When KHfO(AsO4) in C2/c is calculated with DFT (r2SCAN), the number of 3p electrons per potassium atom in filled states is 6.0, the DOS-weighted average of E − E_VBM over occupied K 3p states is -10.97 eV, the number of 5d electrons per hafnium atom in filled states is 1.7, the DOS-weighted average of E − E_VBM over occupied Hf 5d states is -3.07 eV, the number of 4s electrons per arsenic atom in filled states is 0.5 and the DOS-weighted average of E − E_VBM over occupied As 4s states is -8.82 eV.
We ran DFT (r2SCAN) on the (001) surface of BiTaO4 in P-1 and found that its γ_surf is 0.74 J/m².
We ran r2SCAN+rVV10 with HSE06 band edges on a film of Bi (0001) on YTaO4 (010) and found that its n-type Schottky barrier is 1.34 eV.
When the (10-10) surface of hexagonal MnNiGe in P63/mmc (ending in NiGe over 2 Mn) is calculated with DFT (r2SCAN), the change in distance of the outermost Ge atoms from the slab midplane on relaxation is 0.04 Å and the change in distance of the outermost Ni atoms from the slab midplane on relaxation is -0.05 Å.
We ran r2SCAN shifted to the HSE06 gap on Ca6Cu3N5 in P42mc and found that its n_∞ is 2.51, its clamped-ion dielectric permittivity ε(∞) is 6.30, its refractive index at 589 nm is 2.91, its double refraction at long wavelengths is 0.030, its birefringence Δn at 589 nm is 0.023 and its photon energy at which the direct absorption coefficient reaches 1 μm⁻¹ is 2.29 eV.
When a film of Au (001) on MgSiN2 (010) is calculated with r2SCAN+rVV10 with HSE06 band edges, the n-type Schottky barrier is 3.39 eV.
When gallium-site tin (Sn(Ga)) in Ga4SiO8 in C2/m (lattice site 4i, frac. coords [0.24, 0, 0.64]) is calculated with hybrid DFT (HSE06) (remark: further charges may be stable), the (0/+1) donor level above the valence band is 4.55 eV and the donor ionization energy (0/+1) is 0.04 eV.
When In4PAs3 in P3m1 is calculated with PET-OMat-S (machine-learned potential), the lowest zone-centre optic mode frequency (negative when imaginary) is 35.93 cm-1, the average lattice thermal conductivity at 300 K is 20.16 W/mK, the κ_lat ⊥ c at 300 K is 21.17 W/mK, the κ_L along the c axis at 300 K is 18.13 W/mK and the average κ_L at 300 K (isotopically pure) is 20.18 W/mK.